First-principles data

Sn3KCl7 in C2/m; r2SCAN+rVV10; conventional cell volume: 614.9 Å³; number of atoms in the cell: 22
CaAuAl2 in Cmcm; GGA-PBEsol; conventional cell volume: 314.4 Å³; number of atoms in the cell: 16
Bi2CsF7 in R-3m; r²SCAN; conventional cell volume (hexagonal axes): 555.0 Å³; number of atoms in the cell: 30
CdLi2SiO4 in Pmn21; r²SCAN; conventional cell volume: 174.6 Å³; number of formula units Z: 2; volume per atom: 10.91 Å³
double perovskite WCdBa2O6 in Fm-3m; r²SCAN; conventional cell volume: 584.8 Å³; number of atoms in the cell: 40
arsenic(II) sulfide (AsS) in C2/m; rVV10; conventional cell volume (Z = 4): 194.5 Å³; volume per atom: 24.32 Å³
NiAs-type VP in P63/mmc; optB86b-vdW; conventional cell volume: 52.88 Å³; number of atoms in the cell: 4; volume per atom: 13.22 Å³
Pb2Te7O16 in C2; PBE0; conventional cell volume: 889.5 Å³; number of formula units Z: 2
Ba2SiGe3 in C2221; GGA-PBEsol; conventional cell volume: 641.7 Å³; number of atoms in the cell: 24
V4Cu3LiO12 in R3; r²SCAN; conventional cell volume (hexagonal axes, 60 atoms): 586.2 Å³
PbCd2ZnSe4 in Pm; SevenNet-0 (machine-learned potential); conventional cell volume: 242.0 Å³; number of formula units Z: 1
CuAg2FrSe2 in C2/m; GAM; conventional cell volume: 441.6 Å³; number of atoms in the cell: 12
Mo7K16O29 in Pm; r²SCAN; conventional cell volume (Z = 1): 1005 Å³
CaTh2I6 in C2/m; r2SCAN+rVV10; conventional cell volume (18 atoms): 695.5 Å³
GaCu7 in P2/m; PET-OMAD-S (machine-learned potential); conventional cell volume: 93.77 Å³; number of atoms in the cell: 8
yttrium disilicide (YSi2) in P6/mmm; RPBE; conventional cell volume (Z = 1): 59.01 Å³
TaNiSr2O6 in C2/c; r2SCAN+U; conventional cell volume (40 atoms): 483.6 Å³
Ga2AlZn3Ir6 in Cmmm; HSE06; conventional cell volume: 325.4 Å³; number of formula units Z: 2; volume per atom: 13.56 Å³
AgNCS in P21/m; r2SCAN+D3(BJ); conventional cell volume (8 atoms): 145.3 Å³
CaZr2TiN4 in Cmmm; r²SCAN; conventional cell volume (Z = 2): 188.2 Å³
Y2SbTe in R-3m; r2SCAN+rVV10; conventional cell volume (hexagonal axes): 351.7 Å³; number of formula units Z: 3
beta-NiZn in Pm-3m; GGA-PBE; conventional cell volume (Z = 1): 24.25 Å³
Ba2NaO6Br in Fm-3m; rSCAN; conventional cell volume (40 atoms): 545.5 Å³; volume per atom: 13.64 Å³
UHf4C5 in R-3m; r²SCAN; conventional cell volume (hexagonal axes): 391.5 Å³; number of atoms in the cell: 30
ordered Li0.8Na0.2F in I4/mmm; SevenNet-l3i5 (machine-learned potential); conventional cell volume: 192.9 Å³; number of atoms in the cell: 20; volume per atom: 9.646 Å³
PaTlF6 in P2/m; r²SCAN; conventional cell volume (Z = 1): 135.7 Å³; volume per atom: 16.96 Å³
hcp Re in P63/mmc; GGA-PBE; conventional cell volume: 29.90 Å³; number of atoms in the cell: 2
SrCaAsCl in Pmmm; GGA-PBEsol; conventional cell volume: 110.2 Å³; number of formula units Z: 1; volume per atom: 27.55 Å³
Al2Ga5In3P6As4 in C2; GFN1-xTB (tight binding); conventional cell volume: 930.6 Å³; number of formula units Z: 2; volume per atom: 23.27 Å³
Pb2GaNbO6 in P4/mmm; GGA-PBEsol; conventional cell volume: 125.2 Å³; number of atoms in the cell: 10; volume per atom: 12.52 Å³
Bi3CrAs in P4/nmm; r2SCAN+rVV10; conventional cell volume (10 atoms): 262.6 Å³
PtCoW2Si2 in R-3m; r²SCAN; conventional cell volume (hexagonal axes): 289.3 Å³; number of formula units Z: 3